We ran DFT (PBE) on HfSO5 [Pnma, #62] and found that its conventional cell volume (28 atoms) is 453.7 Å³.

We ran r2SCAN+rVV10 on beta-brass (CuZn) and found that its conventional cell volume (2 atoms) is 24.54 Å³.